Simulation summary

Pd8CuBi2 [#12]; r2SCAN; shortest Pd–Cu bond length: 2.65 Å; shortest Pd–Bi bond length: 2.73 Å
double perovskite Sr2DyRuO6, calculated at 600 K; r2SCAN; lattice contribution to the thermal conductivity: 1.8 W/mK; κ_lat without phonon-isotope scattering: 1.8 W/mK; lattice thermal conductivity at a grain size of 100 nm: 1.6 W/mK; lattice thermal diffusivity: 0.62 mm²/s; isochoric volumetric heat capacity: 2.86 MJ/(m³ K); heat-capacity-weighted anharmonic phonon linewidth as a percentage of frequency: 6.4
PdGaOsAsTe2 [#14]; rev-vdW-DF2; calculated band gap: 0.28 eV
C18H9F4NO2 [#2]; r²SCAN with spin–orbit coupling; spin splitting of the valence band: 0.00 meV; spin-splitting parameter α of the valence band: 0.00 eV Å; conduction-band spin splitting: 0.00 meV; CB spin-splitting coefficient α: 0.00 eV Å
RuFeP4 [P2/m], +2% biaxial strain in the (001) plane; PBEsol; strain energy Es: 15.15 meV/atom; mean in-plane normal stress in the tension-positive convention: 8.829 GPa
potassium manganese chloride (KMnCl3) [#62]; r²SCAN+U; modulus of the manganese nuclear quadrupole coupling e²Qq/h: 1.93 MHz; highest nuclear quadrupole resonance frequency of manganese: 0.548 MHz
Hf2SnF11 [#72]; r2SCAN; DOS effective mass md* of the conduction band: 10 m₀; 300 K effective density of conduction-band states NC: 7.9e+20 cm⁻³; energy difference from the first conduction band to the next with the same spin: 0.00 eV; mh: 10 m₀; hole DOS mass mdh: 11 m₀; NV (300 K): 9.3e+20 cm⁻³
TiCrC [#189]; r2SCAN; shear modulus G: 190 GPa; E-modulus: 457 GPa; Poisson's ratio ν: 0.20; density ρ: 6.09 g cm⁻³; B: 254 GPa; universal anisotropic index: 0.01